First-principles data

When AlHf4S8 (F-43m) is calculated with r²SCAN, the plasma frequency is 2.30 eV, the rms Fermi velocity is 3.88 ×10⁵ m/s and the resistivity times mean free path is 38.2 ×10⁻¹⁶ Ω m².

When Ir3Ga (I4/mmm) is calculated with r²SCAN, the plasma frequency is 3.27 eV, the rms Fermi velocity is 3.48 ×10⁵ m/s, the resistivity times mean free path is 19.1 ×10⁻¹⁶ Ω m², the lowest plasma frequency is 2.33 eV, the highest plasma frequency is 3.65 eV and the resistivity times mean free path along best axis is 15.8 ×10⁻¹⁶ Ω m².

We ran r²SCAN on SmCo2B2 (I4/mmm) and found that its plasma frequency is 4.16 eV, its rms Fermi velocity is 4.98 ×10⁵ m/s, its resistivity times mean free path is 14.6 ×10⁻¹⁶ Ω m², its lowest plasma frequency is 3.77 eV, its highest plasma frequency is 4.86 eV and its resistivity times mean free path along best axis is 10.3 ×10⁻¹⁶ Ω m².

We ran r2SCAN+rVV10 on As8Se3 (R-3m) and found that its plasma frequency is 1.49 eV, its rms Fermi velocity is 4.68 ×10⁵ m/s, its resistivity times mean free path is 107 ×10⁻¹⁶ Ω m², its lowest plasma frequency is 1.34 eV, its highest plasma frequency is 1.56 eV and its resistivity times mean free path along best axis is 98.9 ×10⁻¹⁶ Ω m².

When Pd4Cu2Au5 (C2/m) is calculated with r²SCAN, the plasma frequency is 5.68 eV, the rms Fermi velocity is 6.91 ×10⁵ m/s, the resistivity times mean free path is 11.4 ×10⁻¹⁶ Ω m², the lowest plasma frequency is 5.23 eV, the highest plasma frequency is 6.40 eV and the resistivity times mean free path along best axis is 8.37 ×10⁻¹⁶ Ω m².

We ran r²SCAN on Zr4ON3 (Cmmm) and found that its plasma frequency is 5.91 eV, its rms Fermi velocity is 6.95 ×10⁵ m/s, its resistivity times mean free path is 10.4 ×10⁻¹⁶ Ω m², its lowest plasma frequency is 4.77 eV, its highest plasma frequency is 7.00 eV and its resistivity times mean free path along best axis is 7.94 ×10⁻¹⁶ Ω m².

We ran r²SCAN on CuAg5 (C2/m) and found that its plasma frequency is 8.80 eV, its rms Fermi velocity is 13.7 ×10⁵ m/s, its resistivity times mean free path is 8.84 ×10⁻¹⁶ Ω m², its lowest plasma frequency is 8.63 eV, its highest plasma frequency is 8.92 eV and its resistivity times mean free path along best axis is 8.45 ×10⁻¹⁶ Ω m².

When La5Mg2Ru3 (I213) is calculated with r²SCAN, the plasma frequency is 1.41 eV, the rms Fermi velocity is 2.20 ×10⁵ m/s and the resistivity times mean free path is 60.4 ×10⁻¹⁶ Ω m².

We ran r²SCAN on Y3Al4Si2 (P-62m) and found that its plasma frequency is 2.27 eV, its rms Fermi velocity is 3.12 ×10⁵ m/s, its resistivity times mean free path is 32.1 ×10⁻¹⁶ Ω m², its lowest plasma frequency is 1.96 eV, its highest plasma frequency is 2.80 eV and its resistivity times mean free path along best axis is 23.6 ×10⁻¹⁶ Ω m².

We ran r²SCAN on Ca3CuAu6Ge4 (Imm2) and found that its plasma frequency is 3.69 eV, its rms Fermi velocity is 5.75 ×10⁵ m/s, its resistivity times mean free path is 22.7 ×10⁻¹⁶ Ω m², its lowest plasma frequency is 2.65 eV, its highest plasma frequency is 5.05 eV and its resistivity times mean free path along best axis is 12.9 ×10⁻¹⁶ Ω m².

When BaInSn2 (Pnma) is calculated with r²SCAN, the plasma frequency is 3.36 eV, the rms Fermi velocity is 6.45 ×10⁵ m/s, the resistivity times mean free path is 29.5 ×10⁻¹⁶ Ω m², the lowest plasma frequency is 1.91 eV, the highest plasma frequency is 5.11 eV and the resistivity times mean free path along best axis is 13.3 ×10⁻¹⁶ Ω m².

We ran r²SCAN on SrLa2Ag2Al7 (R-3m) and found that its plasma frequency is 3.97 eV, its rms Fermi velocity is 5.43 ×10⁵ m/s, its resistivity times mean free path is 18.0 ×10⁻¹⁶ Ω m², its lowest plasma frequency is 3.45 eV, its highest plasma frequency is 4.20 eV and its resistivity times mean free path along best axis is 15.4 ×10⁻¹⁶ Ω m².

When Pd4AuGa (Cmmm) is calculated with r²SCAN, the plasma frequency is 4.95 eV, the rms Fermi velocity is 6.18 ×10⁵ m/s, the resistivity times mean free path is 13.9 ×10⁻¹⁶ Ω m², the lowest plasma frequency is 3.68 eV, the highest plasma frequency is 5.80 eV and the resistivity times mean free path along best axis is 10.1 ×10⁻¹⁶ Ω m².

When MgHfPt6 (P4/mmm) is calculated with r²SCAN, the plasma frequency is 4.46 eV, the rms Fermi velocity is 4.19 ×10⁵ m/s, the resistivity times mean free path is 11.7 ×10⁻¹⁶ Ω m², the lowest plasma frequency is 3.97 eV, the highest plasma frequency is 4.69 eV and the resistivity times mean free path along best axis is 10.8 ×10⁻¹⁶ Ω m².

When Zr5Al2C3 (R-3m) is calculated with r²SCAN, the plasma frequency is 3.52 eV, the rms Fermi velocity is 5.42 ×10⁵ m/s, the resistivity times mean free path is 22.2 ×10⁻¹⁶ Ω m², the lowest plasma frequency is 1.46 eV, the highest plasma frequency is 4.18 eV and the resistivity times mean free path along best axis is 16.0 ×10⁻¹⁶ Ω m².

When BaPd2Ge2 (Cmcm) is calculated with r²SCAN, the plasma frequency is 3.15 eV, the rms Fermi velocity is 5.57 ×10⁵ m/s, the resistivity times mean free path is 29.0 ×10⁻¹⁶ Ω m², the lowest plasma frequency is 2.79 eV, the highest plasma frequency is 3.37 eV and the resistivity times mean free path along best axis is 26.9 ×10⁻¹⁶ Ω m².

We ran r²SCAN on Mg14MnAl (Amm2) and found that its plasma frequency is 5.01 eV, its rms Fermi velocity is 7.16 ×10⁵ m/s, its resistivity times mean free path is 15.3 ×10⁻¹⁶ Ω m², its lowest plasma frequency is 4.76 eV, its highest plasma frequency is 5.15 eV and its resistivity times mean free path along best axis is 14.4 ×10⁻¹⁶ Ω m².

When Rh2Ga3 (P-3m1) is calculated with r²SCAN, the plasma frequency is 5.97 eV, the rms Fermi velocity is 6.06 ×10⁵ m/s, the resistivity times mean free path is 9.06 ×10⁻¹⁶ Ω m², the lowest plasma frequency is 5.41 eV, the highest plasma frequency is 6.23 eV and the resistivity times mean free path along best axis is 8.10 ×10⁻¹⁶ Ω m².

We ran r²SCAN on IrSi4P4 (P1) and found that its plasma frequency is 3.03 eV, its rms Fermi velocity is 3.96 ×10⁵ m/s, its resistivity times mean free path is 23.5 ×10⁻¹⁶ Ω m², its lowest plasma frequency is 2.22 eV, its highest plasma frequency is 3.77 eV and its resistivity times mean free path along best axis is 17.7 ×10⁻¹⁶ Ω m².

We ran r²SCAN on HfFePtAl (F-43m) and found that its plasma frequency is 3.32 eV, its rms Fermi velocity is 4.48 ×10⁵ m/s and its resistivity times mean free path is 20.7 ×10⁻¹⁶ Ω m².

When V3Sb2 (C2/m) is calculated with r²SCAN, the plasma frequency is 2.33 eV, the rms Fermi velocity is 2.83 ×10⁵ m/s, the resistivity times mean free path is 27.5 ×10⁻¹⁶ Ω m², the lowest plasma frequency is 1.91 eV, the highest plasma frequency is 2.55 eV and the resistivity times mean free path along best axis is 22.9 ×10⁻¹⁶ Ω m².

We ran r²SCAN on NiIrSi (Pnma) and found that its plasma frequency is 3.00 eV, its rms Fermi velocity is 2.51 ×10⁵ m/s, its resistivity times mean free path is 15.2 ×10⁻¹⁶ Ω m², its lowest plasma frequency is 2.70 eV, its highest plasma frequency is 3.16 eV and its resistivity times mean free path along best axis is 12.4 ×10⁻¹⁶ Ω m².

We ran r²SCAN on Mg7Ga3 (C2/m) and found that its plasma frequency is 6.04 eV, its rms Fermi velocity is 8.90 ×10⁵ m/s, its resistivity times mean free path is 12.8 ×10⁻¹⁶ Ω m², its lowest plasma frequency is 5.73 eV, its highest plasma frequency is 6.42 eV and its resistivity times mean free path along best axis is 11.4 ×10⁻¹⁶ Ω m².

When Ti2Pd2Au (Cmcm) is calculated with r²SCAN, the plasma frequency is 2.92 eV, the rms Fermi velocity is 2.75 ×10⁵ m/s, the resistivity times mean free path is 17.8 ×10⁻¹⁶ Ω m², the lowest plasma frequency is 2.73 eV, the highest plasma frequency is 3.10 eV and the resistivity times mean free path along best axis is 16.6 ×10⁻¹⁶ Ω m².

We ran r²SCAN on La2IrGa3 (Cm) and found that its plasma frequency is 3.16 eV, its rms Fermi velocity is 3.82 ×10⁵ m/s, its resistivity times mean free path is 21.1 ×10⁻¹⁶ Ω m², its lowest plasma frequency is 2.37 eV, its highest plasma frequency is 4.16 eV and its resistivity times mean free path along best axis is 13.3 ×10⁻¹⁶ Ω m².

When Rh5GaSn2 (Pbam) is calculated with r²SCAN, the plasma frequency is 2.30 eV, the rms Fermi velocity is 2.16 ×10⁵ m/s, the resistivity times mean free path is 22.0 ×10⁻¹⁶ Ω m², the lowest plasma frequency is 2.04 eV, the highest plasma frequency is 2.68 eV and the resistivity times mean free path along best axis is 17.2 ×10⁻¹⁶ Ω m².

We ran r²SCAN on Cu2AuZn5 (Fmmm) and found that its plasma frequency is 8.51 eV, its rms Fermi velocity is 13.0 ×10⁵ m/s, its resistivity times mean free path is 9.15 ×10⁻¹⁶ Ω m², its lowest plasma frequency is 8.26 eV, its highest plasma frequency is 8.70 eV and its resistivity times mean free path along best axis is 9.05 ×10⁻¹⁶ Ω m².

We ran r²SCAN on Mg6Zn2In (Immm) and found that its plasma frequency is 5.58 eV, its rms Fermi velocity is 8.53 ×10⁵ m/s, its resistivity times mean free path is 14.4 ×10⁻¹⁶ Ω m², its lowest plasma frequency is 5.31 eV, its highest plasma frequency is 5.72 eV and its resistivity times mean free path along best axis is 13.6 ×10⁻¹⁶ Ω m².

When FeGe2 (Fm-3m) is calculated with r²SCAN, the plasma frequency is 3.42 eV, the rms Fermi velocity is 3.74 ×10⁵ m/s and the resistivity times mean free path is 17.3 ×10⁻¹⁶ Ω m².

We ran r²SCAN on Sc4CuC2Bi (P-6m2) and found that its plasma frequency is 3.97 eV, its rms Fermi velocity is 5.47 ×10⁵ m/s, its resistivity times mean free path is 20.7 ×10⁻¹⁶ Ω m², its lowest plasma frequency is 0.86 eV, its highest plasma frequency is 4.82 eV and its resistivity times mean free path along best axis is 14.2 ×10⁻¹⁶ Ω m².

We ran r²SCAN on Sr7Sn3N2 (Cmmm) and found that its plasma frequency is 1.40 eV, its rms Fermi velocity is 4.17 ×10⁵ m/s, its resistivity times mean free path is 115 ×10⁻¹⁶ Ω m², its lowest plasma frequency is 0.56 eV, its highest plasma frequency is 1.88 eV and its resistivity times mean free path along best axis is 64.9 ×10⁻¹⁶ Ω m².

When Ca2PdP (P21/m) is calculated with r²SCAN, the plasma frequency is 2.23 eV, the rms Fermi velocity is 2.71 ×10⁵ m/s, the resistivity times mean free path is 29.1 ×10⁻¹⁶ Ω m², the lowest plasma frequency is 1.23 eV, the highest plasma frequency is 2.78 eV and the resistivity times mean free path along best axis is 21.2 ×10⁻¹⁶ Ω m².